Simulation summary

formula  space group  observed  theory  remark  result
Cd4Mg13Tl2Te18  No. 25  -  r²SCAN  -  ρ 4.53 g cm⁻³; cohesive energy Ec 2.79 eV/atom
amorphous Sb50S50  -  -  r2SCAN+rVV10  a learned potential made the glass  mass density 4.469 g cm⁻³; elastic modulus 21.626 GPa; average atomic coordination 2.573; bond length averaged over all bonds 2.577 Å; formation energy per atom -0.143 eV/atom
ScHfSiAs  R3m  -  r²SCAN  -  ρ 6.80 g cm⁻³; E_hull (compound itself excluded from the hull) 214 meV per atom; cohesive energy Ec 5.49 eV/atom; density of states at the Fermi level 0.18 per eV per atom
Zr2LuTlO6  No. 148  -  r²SCAN  -  ρ 5.87 g cm⁻³; E_hull (compound itself excluded from the hull) 161 meV per atom; cohesive energy Ec 6.64 eV/atom
NaScSe2  P3m1  -  GGA-PBEsol  -  ρ 3.763 g cm⁻³; avg. NN distance rNN 2.716 Å; cell length a 3.918 Å; cell length c 7.496 Å; mean distance d_avg of the 4 nearest atoms from the Na site 2.837 Å
CuPd2Hf  No. 139  -  r²SCAN  -  ρ 12.38 g cm⁻³; E_hull (compound itself excluded from the hull) 21 meV per atom; cohesive energy Ec 5.26 eV/atom; density of states at the Fermi level 0.37 per eV per atom
CuAg2PO4  No. 14  -  r2SCAN+rVV10  -  ρ 6.28 g cm⁻³; E_hull (compound itself excluded from the hull) 31 meV per atom; cohesive energy Ec 4.49 eV/atom; density of states at the Fermi level 0.22 per eV per atom
amorphous Si69Al20Zr11 oxide  -  -  r2SCAN+rVV10  a learned potential made the glass  mass density 2.63 g cm⁻³
Li4Ta2O7  P-1  -  r²SCAN  -  ρ 6.23 g cm⁻³; E_hull (compound itself excluded from the hull) 30 meV per atom; cohesive energy Ec 6.01 eV/atom
RuTi2O  No. 129  -  r²SCAN  -  ρ 6.80 g cm⁻³; E_hull (compound itself excluded from the hull) 104 meV per atom; cohesive energy Ec 6.34 eV/atom; density of states at the Fermi level 0.35 per eV per atom
NbTi3Hf2N6  No. 123  -  r²SCAN  -  ρ 8.91 g cm⁻³; cohesive energy Ec 6.93 eV/atom; density of states at the Fermi level 0.401 per eV per atom
CaSiP2  P41212  -  r²SCAN  -  ρ 2.55 g cm⁻³; E_hull (compound itself excluded from the hull) 14 meV per atom; cohesive energy Ec 4.19 eV/atom
PbCsTeF  No. 187  -  r²SCAN  -  ρ 6.14 g cm⁻³; E_hull (compound itself excluded from the hull) 98 meV per atom; cohesive energy Ec 3.24 eV/atom
amorphous Co85B15  -  -  r²SCAN  a learned potential made the glass  mass density 8.528 g cm⁻³; average atomic coordination 12.31; bond length averaged over all bonds 2.431 Å; formation energy per atom 0.063 eV/atom
Ag2S2O5  No. 5  -  r2SCAN+rVV10  -  ρ 4.82 g cm⁻³; E_hull (compound itself excluded from the hull) 31 meV per atom; cohesive energy Ec 3.93 eV/atom
ZnFe2Ti2  No. 71  -  r²SCAN  -  ρ 6.34 g cm⁻³
AuCa2Sr  No. 63  -  r²SCAN  -  ρ 4.27 g cm⁻³
Ga3SbSeS2  Cm  -  r2SCAN+rVV10  -  ρ 4.70 g cm⁻³; E_hull (compound itself excluded from the hull) 82 meV per atom; cohesive energy Ec 3.52 eV/atom
AuFeSr2S4  No. 15  -  r²SCAN  -  ρ 4.67 g cm⁻³; E_hull (compound itself excluded from the hull) 26 meV per atom; cohesive energy Ec 4.35 eV/atom
amorphous B23Co66P11 alloy  -  -  r²SCAN  a learned potential made the glass  mass density 7.75 g cm⁻³
CoLaGe  No. 129  -  GGA-PBEsol  -  ρ 7.55 g cm⁻³; density of states at the Fermi level 0.46 per eV per atom
Er5Ge3C  No. 193  -  r²SCAN  -  ρ 9.13 g cm⁻³
SrGePN3  Cmc21  -  r²SCAN  -  ρ 4.28 g cm⁻³; E_hull (compound itself excluded from the hull) 89 meV per atom; cohesive energy Ec 4.69 eV/atom; density of states at the Fermi level 0.02 per eV per atom
AlSi4C4N  R3m  -  r²SCAN  -  ρ 3.23 g cm⁻³; cohesive energy Ec 6.29 eV/atom
wurtzite AlN  -  density 3.3 g/cm³ (ceramic, AlN > 97%), cohesive energy 5.76 eV per atom (heats of formation)  r2SCAN+rVV10  -  ρ 3.29 g cm⁻³; E_hull (compound itself excluded from the hull) -1665 meV per atom; cohesive energy Ec 5.96 eV/atom
spinel V2MgO4  No. 227  density 4.31 g/cm³ (magnesiocoulsonite)  r²SCAN  -  ρ 4.27 g cm⁻³; E_hull (compound itself excluded from the hull) -20 meV per atom; cohesive energy Ec 5.97 eV/atom
a-Si0.63Y0.37O1.815  -  -  r2SCAN+rVV10  a learned potential made the glass  mass density 3.448 g cm⁻³; elastic modulus 77.860 GPa; average coordination number of the cations 4.907; bond length averaged over all bonds 1.962 Å; formation energy per atom -3.289 eV/atom
Li3B4O6N  No. 9  -  r²SCAN  -  ρ 3.03 g cm⁻³; E_hull (compound itself excluded from the hull) 114 meV per atom; cohesive energy Ec 5.95 eV/atom
Nb3SrNaTe3O18  No. 164  -  GGA-PBEsol  -  ρ 5.03 g cm⁻³; E_hull (compound itself excluded from the hull) 48 meV per atom
Ir2Ba3O9  No. 167  -  r²SCAN  -  ρ 7.64 g cm⁻³; E_hull (compound itself excluded from the hull) -28 meV per atom; cohesive energy Ec 5.17 eV/atom
SnCs2Te5  No. 140  -  r2SCAN+rVV10  -  ρ 5.37 g cm⁻³; E_hull (compound itself excluded from the hull) -5 meV per atom; cohesive energy Ec 2.88 eV/atom
SnBi2  R-3m  -  r2SCAN+rVV10  -  ρ 8.26 g cm⁻³; cohesive energy Ec 2.81 eV/atom; density of states at the Fermi level 0.12 per eV per atom